Computed values

monoclinic W2LuKO8 by DFT (r2SCAN) → frequency of the highest polar LO mode 944 1/cm
scheelite-type VYO4, T = 300 K by DFT (r2SCAN) → median phonon mean free path for heat conduction 25 nm, median vg of heat-carrying phonons 3.4 km/s, median heat-carrier lifetime 6.1 ps
Y5GeTe4 (space group I4/m) by r²SCAN+rVV10 → elastic tensor component C11 139 GPa, elastic tensor component C12 37.8 GPa, elastic tensor component C13 19.4 GPa, elastic tensor component C33 169 GPa, elastic tensor component C44 24.3 GPa, elastic tensor component C66 34.9 GPa
orthorhombic WBaF8 (space group Cmcm) by DFT (r2SCAN) → mass per unit volume 5.71 g/cm3, energy relative to competing phases -19 meV/atom, cohesive energy Ec 5.00 eV/atom
monoclinic C18H12N2NiS2 (space group P21/c) by r²SCAN+rVV10 → E_f 0.00 eV/atom
orthorhombic Sn3Co6V2Ti (space group Immm), external pressure of 8 GPa by DFT (r2SCAN) → d_max from Sn to its first coordination shell 2.580 Å, volume strain εV -3.892 %
rhombohedral VN2S6 (space group R3), biaxial ε∥ = +1.5%, (0001) plane by r²SCAN+D3(BJ) → lattice strain Δd/d0 of the (0001) planes -0.304 %
trigonal CaSr2O3 (space group P-3m1) by DFT (r2SCAN) → Raman shift Δν̃ of the most intense peak 460 1/cm, percent of the area under the Raman spectrum due to the strongest band 77, scattering efficiency of the most intense Raman band 3.4 ×10⁻⁹ per cm per sr, summed Raman efficiency ΣS_i (all peaks) 4.4 ×10⁻⁹ per cm per sr, average electronic dielectric constant 3.53